compound	symmetry	system	method	remark	result
Ba2PdPtIn4	Amm2	(010) surface, ending in Ba2PdPtIn4 over Ba2PdPtIn4	r²SCAN	-	scalar surface stress ½ Tr f (positive if tensile) 0.7 N/m
CdHg2SnTe4	I-4	on the lattice of CdHg2ZnTe4	r²SCAN	-	lowest zone-center optical phonon frequency (negative if imaginary) -39.82 cm⁻¹
F6 Mg2 Ni1	No. 136	-	r2SCAN+U	-	convex hull distance ΔE_hull 2 meV atom⁻¹; volumetric mass density 3.73 g/cm^3
Ag2 Al1 La1 Mg1	No. 119	-	optB88-vdW	-	electronic density of states near the Fermi level (within about 0.2 eV) 0.805 states/eV per atom
K3Ca2PdO6	C2/m	-	r²SCAN	-	DOS at the Fermi level 0.61 per eV per atom
C1 Ga2 V6	No. 139	biaxially strained by +1.5% in the (100) plane	r²SCAN	doubtful: the cells may differ in a second way, such as a distortion that only some of them made, so their differences needn't come from the stated change	strain component in the direction normal to (100) -2.604 %
MoₓW₁₋ₓSe₂ (x = 0.743)	No. 160	disordered solid solution	r2SCAN+rVV10	-	average nearest-neighbor distance d(Mo–Se) 2.53 Å; average nearest-neighbor distance d(W–Se) 2.53 Å
Ca1 O6 Os1 Ra2	No. 225	-	r²SCAN	-	Os spin moment magnitude (with SOC) 0.82 μB